First-principles data

r2SCAN with HSE06 band edges gives Al on Ge's site in wurtzite-stannite Cu2ZnGeS4 (space group Pmn21) (in the growth that favours it most) a formation energy ΔEf with the Fermi level at the center of the bandgap of 0.17 eV.
r2SCAN with HSE06 band edges predicts that Mg at the Al position (MgAl) in ordered AlAs0.5P0.5 (space group P-4m2) (at the allowed chemical potentials that minimize its formation energy) (remark: further charges may be stable) has a formation energy ΔEf with the Fermi level at the center of the bandgap of 0.77 eV.
r2SCAN with HSE06 band edges predicts that S vacancy in MgZnS2 (space group P-4m2) (in the growth that favours it most) (remark: further charges may be stable) has a formation energy ΔEf with the Fermi level at the center of the bandgap of 2.20 eV.
r2SCAN with HSE06 band edges predicts that Mg at the Y position (MgY) in alpha-YSF (space group P4/nmm) (at the allowed chemical potentials that minimize its formation energy) (remark: further charges may be stable) has a formation energy ΔEf with the Fermi level at the center of the bandgap of 1.37 eV.
r2SCAN+rVV10 with HSE06 band edges predicts that N on Te's site in Cs2Te2 (space group Pbam) (in the growth that favours it most) has a formation energy ΔEf with the Fermi level at the center of the bandgap of 3.97 eV.
r2SCAN+rVV10 with HSE06 band edges gives O at the S position (OS) in AsS2 (space group P2_1) (2a site, fractional coordinates 0.32, 0.51, 0.44, growth limit where the defect forms most readily) (remark: further charges may be stable) a formation energy ΔEf with the Fermi level at the center of the bandgap of 0.33 eV.
r2SCAN with HSE06 band edges predicts that F at the O position (F_O) in Sr2BiV3O11 (space group P-1) (2i site, fractional coordinates 0.08, 0.26, 0.97, growth regime where this defect forms most readily) has a formation energy ΔEf with the Fermi level at the center of the bandgap of 0.26 eV.
r2SCAN with HSE06 band edges predicts that F at the O position (FO) in La3AlO6 (space group Cmc2_1) (Wyckoff position 8b at (0.16, 0.01, 0.27), most favourable chemical potential limit for the defect) (remark: further charges may be stable) has a formation energy ΔEf with the Fermi level at the center of the bandgap of -0.82 eV.
r2SCAN with HSE06 band edges predicts that Se at the P position (SeP) in RuP3 (space group P-1) (2i site, fractional coordinates 0.18, 0.05, 0.94, growth regime where this defect forms most readily) (remark: further charges may be stable) has a formation energy ΔEf with the Fermi level at the center of the bandgap of 0.60 eV.
r2SCAN with HSE06 band edges predicts that Se on Hg's site in HgBeSe2 (space group I-42d) (in the growth that favours it most) (remark: further charges may be stable) has a formation energy ΔEf with the Fermi level at the center of the bandgap of 1.34 eV.
r2SCAN with HSE06 band edges gives La at the Sr position (LaSr) in SrMoO4 (space group P2_1/c) (at the allowed chemical potentials that minimize its formation energy) (remark: further charges may be stable) a formation energy ΔEf with the Fermi level at the center of the bandgap of -0.97 eV.
r2SCAN with HSE06 band edges gives N at the S position (NS) in vysotskite (PdS) (at the allowed chemical potentials that minimize its formation energy) a formation energy ΔEf with the Fermi level at the center of the bandgap of 3.62 eV.